Simulation summary

Calculations on a film of hexagonal CaAgP (10$\bar{1}$0) on rhombohedral Bi$_{2}$Se$_{3}$ (0001) with r2SCAN+rVV10 with HSE06 band edges yield a valence offset (film less substrate) of 1.45 eV.
Calculations on a film of monoclinic ZrS$_{3}$ (001) on columbite-type CaNb$_{2}$O$_{6}$ (010) with r2SCAN+rVV10 with HSE06 band edges yield a valence offset (film less substrate) of 1.59 eV and a conduction offset (film less substrate) of -1.72 eV.
With r2SCAN+rVV10 with HSE06 band edges, we obtain for P3121 Se(10-10) on Pm-3m BaSnO3(100) a valence offset (film less substrate) of 1.05 eV and a conduction offset (film less substrate) of 0.04 eV.
With r2SCAN+rVV10 with HSE06 band edges, we obtain for a film of cubic ZrO$_{2}$ (111) on hexagonal ZnO (0001)B, lattice match 3 a valence offset (film less substrate) of 0.255 eV and a conduction offset (film less substrate) of 2.73 eV.
Calculations on a film of cubic BAs (110) on tetragonal CuInSe$_{2}$ (110) with r2SCAN+rVV10 with HSE06 band edges yield a valence offset (film less substrate) of 0.506 eV and a conduction offset (film less substrate) of 1.52 eV.
Calculations on a film of cubic ZrO$_{2}$ (110) on orthorhombic Gd$_{3}$NbO$_{7}$ (100) with r2SCAN+rVV10 with HSE06 band edges (remark: 4f levels left out) yield a valence offset (film less substrate) of 0.10 eV and a conduction offset (film less substrate) of 0.83 eV.
With r2SCAN+rVV10 with HSE06 band edges, we obtain for a film of hexagonal Na$_{3}$Sb (10$\bar{1}$0) on orthorhombic SrCaSn (100) a valence offset (film less substrate) of -0.876 eV and a conduction offset (film less substrate) of -0.608 eV.
With r2SCAN+rVV10 with HSE06 band edges, we obtain for a film of tetragonal Cu$_{2}$HgGeS$_{4}$ (001) on orthorhombic SrBi$_{2}$Ta$_{2}$O$_{9}$ (100) a valence offset (film less substrate) of 3.06 eV and a conduction offset (film less substrate) of 0.41 eV.
Calculations on a film of orthorhombic Y$_{3}$TaO$_{7}$ (110) on wurtzite-stannite Cu$_{2}$MgSiS$_{4}$ (010) with r2SCAN+rVV10 with HSE06 band edges yield a valence offset (film less substrate) of -2.72 eV and a conduction offset (film less substrate) of -0.76 eV.
With r2SCAN+rVV10 with HSE06 band edges, we obtain for a film of sillenite-type Bi$_{12}$SiO$_{20}$ (110) on rhombohedral B (11$\bar{2}$0) a valence offset (film less substrate) of -2.82 eV and a conduction offset (film less substrate) of -1.50 eV.
With r2SCAN+rVV10 with HSE06 band edges, we obtain for a film of tetragonal Sr$_{2}$ZnN$_{2}$ (001) on cubic MgS (100) a valence offset (film less substrate) of 1.17 eV and a conduction offset (film less substrate) of -1.04 eV.
With r2SCAN+rVV10 with HSE06 band edges, we obtain for a film of tetragonal SnO (001) on SiC (100) (F$\bar{4}$3m) a valence offset (film less substrate) of 1.47 eV and a conduction offset (film less substrate) of -0.52 eV.
Calculations on a film of cubic LiBr (110) on monoclinic Nb$_{2}$O$_{5}$ (100) with r2SCAN+rVV10 with HSE06 band edges yield a valence offset (film less substrate) of 2.02 eV and a conduction offset (film less substrate) of 4.04 eV.
Calculations on a film of tetragonal CuInS$_{2}$ (101) on tetragonal ZnSiAs$_{2}$ (101), lattice match 2 with r2SCAN+rVV10 (remark: this method missed its lab check) yield a valence offset (film less substrate) of -0.07 eV and a conduction offset (film less substrate) of -1.04 eV.
With r2SCAN+rVV10, we obtain for I-42d CuAlTe2(001) on I-42d CdSnAs2(100), fit 2 (remark: not checked against measurements) a valence offset (film less substrate) of 0.55 eV and a conduction offset (film less substrate) of 2.11 eV.
With r2SCAN+rVV10 with HSE06 band edges, we obtain for a film of hexagonal GaS (0001) on hexagonal ZnO (0001)A, lattice match 2 a valence offset (film less substrate) of 1.55 eV and a conduction offset (film less substrate) of 1.31 eV.